Simulation summary

Ca2SiTe2Se2 in Cmmm by CAM-B3LYP => unit cell volume (Z = 2) 445.9 Å³